| crystal | space group | system | method | remark | result |
|---|---|---|---|---|---|
| Ba1 F1 Sb1 Zn1 | P4/nmm, #129 | - | r²SCAN | - | DOS at the Fermi level 0.067 per eV per atom |
| film of monoclinic MoTe2(001) on orthorhombic Cu2CdSiSe4(110) | - | - | r2SCAN+rVV10 | - | shortest nearest-neighbour distance across the interface 3.02 Å; interface dipole barrier -0.22 eV |
| interface between Mo(110) and YAlO3(100) | - | - | r2SCAN+rVV10 with HSE06 band edges | - | E_c − E_F at the interface 2.99 eV |
| As4 Fe3 Ni1 | Pm, #6 | compare: elements | RPBE | - | electronic band gap from the Hammer–Hansen–Nørskov (RPBE) functional 0.00 eV |
| Mg2Pb3 | R-3m | +2.4% shear strain between [0001] and [11-20] | rVV10 | - | average DOS within approximately ±0.2 eV of the Fermi level 0.499 states/eV per atom |
| PbBrI | R-3m | -1% biaxial strain in the (0001) plane | LDA | - | lowest optical phonon frequency at Γ (imaginary shown as negative) 17.93 1/cm |
| interface of β-(Al0.375Ga0.625)2O3 with β-(Al0.75Ga0.25)2O3 on a (−201) β-(Al0.75Ga0.25)2O3 substrate | - | - | a dielectric-dependent hybrid + SOC | - | barrier height for electrons going from β-(Al0.375Ga0.625)2O3 to β-(Al0.75Ga0.25)2O3 0.693 eV; computed band gap E_g of β-(Al0.375Ga0.625)2O3 6.102 eV; computed band gap E_g of β-(Al0.75Ga0.25)2O3 7.043 eV |
| La3FeO6 | Cmc21 | - | r2SCAN+U+rVV10 | - | E_f -3.29 eV per atom |
| Hg1 I4 Sr2 | R-3m, #166 | - | r2SCAN+rVV10 shifted to the HSE06 gap | - | ordinary refractive index at 589 nm 1.99; index of refraction for c-polarized light (589 nm) 2.00 |
| TaNb3AsP3 | Cm | - | PBEsol | - | average DOS within approximately ±0.2 eV of the Fermi level 0.141 states/eV per atom |
| Mo1 Nb1 Ru4 | P-6m2, #187 | with the lattice vectors of NbW4Mo | r²SCAN | doubtful: the average over energy may be far from the value at the Fermi level itself, and can even change the other way | average DOS within approximately ±0.2 eV of the Fermi level 0.501 states/eV per atom |
| Co1 Rh1 Si1 Ti1 | Cmmm, #65 | ε_biax = +2% in the (001) plane | r2SCAN-L | - | average DOS within approximately ±0.4 eV of the Fermi level 0.633 states/eV per atom |
| CsH2PO4 (caesium dihydrogen phosphate) | P21/m, #11 | - | LAK, Reuss's bound, as under hydrostatic pressure | - | bulk modulus 24 GPa |
| AcNiReO6 | P312 | - | r2SCAN+U | - | magnetic Curie temperature 1.0 K; mean-field transition temperature T_MF 2.0 K; paramagnetic Curie–Weiss temperature 2.0 K; magnon bandwidth 0.84 meV |
| 4H-SiC(0001)–Y3Ge5 interface | - | - | r²SCAN | - | interfacial energy 1.58 J/m^2 |
| Co1 Ga4 Ir1 Sc2 | Amm2, #38 | - | r²SCAN | - | D_calc 8.01 g/cm³ |